Computed values

Calculations on Fe3Rh4Ga (space group No. 123) with r2SCAN + spin-orbit coupling yield a spin magnetisation of 1.45 T. With DFT-r2SCAN, we obtain for La2IrAl3 (space group P63/mmc) a nearest neighbours (Ir–Al) of 2.67 Å and a nearest neighbours (La–Al) of 3.13 Å. Calculations on SrIr2In2 (space group I4/mmm) with DFT-r2SCAN yield a shear modulus of 34.0 GPa, a Young's modulus of 92.2 GPa, a Poisson ratio of 0.36, a density of 10.4 g/cm³, a hydrostatic bulk modulus of 106 GPa and a universal anisotropy index of 0.31. Calculations on HfMn3Rh4 (space group Im-3m) with DFT-r2SCAN yield a sizes of spin moments (with spin-orbit coupling, Hf) of 0.17 μB, a sizes of spin moments (with spin-orbit coupling, Mn) of 3.93 μB, a sizes of spin moments (with spin-orbit coupling, Rh) of 0.52 μB and a net spin moment (with spin-orbit coupling) of 13.47 μB per formula unit. With r2SCAN + spin-orbit coupling, we obtain for LaBiSe3 (space group No. 62) a valence spin splitting of 0.00 meV, a valence spin splitting coefficient α of 0.00 eV Å, a conduction spin splitting of 0.00 meV and a conduction spin splitting coefficient α of 0.00 eV Å. With r2SCAN + spin-orbit coupling, we obtain for holes in Sr3(BO3)P (space group P63/mmc) a Seebeck coefficient at 300 K (doping 1e+18 per cm³) of 694 μV/K, a Seebeck coefficient at 300 K (doping 1e+19 per cm³) of 496 μV/K, a Seebeck coefficient at 300 K (doping 1e+20 per cm³) of 296 μV/K and a Seebeck coefficient at 300 K (doping 1e+21 per cm³) of 97 μV/K. With DFT-r2SCAN, we obtain for Sc3InS6 (space group No. 146) (T/K = 300) a median free path (heat carriers) of 48 nm, a median speed (heat carriers) of 2.9 km/s and a median lifetime (heat carriers) of 14 ps. With DFT-r2SCAN, we obtain for AuScS2 (space group No. 166) (T/K = 600) a cubic forces at classical thermal displacements percent of harmonic of 29, a four phonon percent of heat carrying phonons scattering of 19 and a tunnelling percent of conductivity of 4. With HSE06 + spin-orbit coupling, we obtain for the interface of Al0.1875Ga0.8125As0.0625Sb0.9375 with GaSb, coherently strained to (001)-oriented GaSb an electron barrier from the first layer into the second of -0.0465 eV, a hole barrier from the first layer into the second of -0.103 eV, a theoretical first layer's gap of 0.738 eV and a theoretical second layer's gap of 0.589 eV. With DFT-r2SCAN, we obtain for ScNiSi (space group Pnma) an interband ε2 (3 eV) of 13 and an interband ε2 (5 eV) of 8.8. With r2SCAN+rVV10, we obtain for rhombohedral RbHoSe2(0001) with a cubic MgO(100) overlayer a work of separation of 0.158 J/m², a shortest distance across of 3.59 Å and an interface dipole of 0.214 eV. With DFT-r2SCAN, we obtain for LiPaTa2O8 (space group No. 12) a field gradient Vzz (Ta) of 24.9 ×10²¹ V/m², a field gradient's asymmetry (Ta) of 0.45, a quadrupole coupling size (Ta) of 1908 MHz and a highest NQR line (Ta) of 400 MHz. Calculations on La3Pt8Ga3 (space group C2/m) with DFT-r2SCAN yield a unscreened plasma energy of free electrons of 3.17 eV, a least unscreened plasma energy over polarisations of 2.39 eV, a lowest plasmon of 12.29 eV, a plasmonic quality −ε1/ε2 at 633 nm of 0.03, a sunlight absorbed by an opaque piece of 42 % and a daylight through a 10 nm film of 25 %. Calculations on HfCuSi (space group No. 129) with DFT-r2SCAN yield an interband ε2 (0.5 eV) of 16, an interband ε2 (0.75 eV) of 23, an interband ε2 (1 eV) of 15, an interband ε2 (1.25 eV) of 15, an interband ε2 (1.5 eV) of 14 and an interband ε2 (2 eV) of 15. With HSE06 + spin-orbit coupling, we obtain for electrons in La4N2S3 (space group Pnnm) a Seebeck coefficient at 300 K (doping 1e+18 per cm³) of -498 μV/K, a Seebeck coefficient at 300 K (doping 1e+19 per cm³) of -302 μV/K, a Seebeck coefficient at 300 K (doping 1e+20 per cm³) of -128 μV/K and a Seebeck coefficient at 300 K (doping 1e+21 per cm³) of -29 μV/K. With r2SCAN+rVV10, we obtain for Te0.47Ga0.27Se0.21Ge0.05 glass (remark: a learned potential made the glass) a harmonic heat capacity (500 K) of 0.248 J/(g K) and a harmonic heat capacity (600 K) of 0.249 J/(g K). Calculations on EuTiSbO6 (space group No. 149) with DFT-r2SCAN yield an electron mass (in the ab plane) of 10 m_e and an electron mass (along c) of 11 m_e. With DFT-HSE06, we obtain for o-thulium manganite (remark: 4f levels left out) a theoretical band gap of 1.9 eV. Calculations on BaBiO2I (space group Cmcm) with DFT-r2SCAN yield a highest polar longitudinal frequency of 551 cm-1. With r2SCAN with HSE06 band edges, we obtain for a F-on-O substitution (F_O) in calcium magnesium diphosphate (space group No. 2) (on the 2i (0.37, 0.1, 0.66) site) a transition level above valence band (+1/-1) of 4.63 eV and a transition level below conduction band (+1/-1) of 2.59 eV. Calculations on Zn2GeSiN4 (space group P21) with r2SCAN+U, scaled to measurement yield an energy of Mn²⁺'s emission from r2SCAN+U of 2.16 eV. Calculations on S substituting for O in AuO (space group I41/a) (1 in 16) with DD-RSH-CAM yield a theoretical widest gap near the Fermi level of 1.265 eV and a theoretical gap between filled and empty levels of 1.265 eV. Calculations on MgSc2O4 (space group No. 91) with HSEsol yield a theoretical least direct gap of 6.19 eV, a density of 3.68 g/cm³ and an energy above competing phases of 79 meV/atom. With DFT-r2SCAN, we obtain for Sr2RuGaO6 (space group Fm-3m) (remark: not the ground state) a net moment of 0.3 μB per atom. With DFT-r2SCAN, we obtain for TaB2 (space group I41/amd) a resistivity at 300 K (a) of 8.9 μΩ cm and a resistivity at 300 K (c) of 9.8 μΩ cm. As measured, TaB2 (P6/mmm) has a resistivity of 14 μΩ cm. With r2SCAN+rVV10, we obtain for C15H16N2O4S (space group No. 2) an energy above hull of 203 meV/atom, a cohesive energy of 4.90 eV/atom and a density of 1.47 g/cm³. Calculations on CsAuS3 (space group No. 15) (T/K = 300) with r2SCAN+rVV10 yield a median speed (heat carriers along the best direction) of 1.2 km/s and a median lifetime (heat carriers along the best direction) of 4.2 ps. With r2SCAN with independent particles and HSE06's gap, where absorption reaches 1 per μm, we obtain for zinc gallium oxide spinel (gap: HSE06, wavelength: 589, thickness: 500) (remark: by direct transitions alone, 0.21 eV above the indirect gap) a photon energy at which absorption reaches 1 per μm of 4.69 eV. With DFT-r2SCAN, we obtain for indium antimonate (space group No. 14) a gap slope with pressure of 51.0 meV/GPa, a theoretical gap slope with log volume of -9.46 eV, a theoretical least direct gap slope with log volume of -9.46 eV and a hydrostatic bulk modulus of 185 GPa. Calculations on Y4N2Te2Se (space group No. 12) with DFT-r2SCAN yield a field gradient Vzz (N) of -1.51 ×10²¹ V/m², a field gradient's asymmetry (N) of 0.18, a quadrupole coupling size (N) of 0.748 MHz, a highest NQR line (N) of 0.594 MHz, a field gradient Vzz (Te) of 1.84 ×10²¹ V/m² and a field gradient's asymmetry (Te) of 0.18. Calculations on FePt2Rh (space group No. 119) (P = 4 GPa) with WC yield a net moment of 0.9 μB per atom. Calculations on Ag2BeGeS4 (space group I-4) with DFT-r2SCAN yield a shear modulus of 22.2 GPa, a Young's modulus of 60.3 GPa, a Poisson ratio of 0.36, a density of 4.47 g/cm³, a hydrostatic bulk modulus of 70.4 GPa and a universal anisotropy index of 0.61.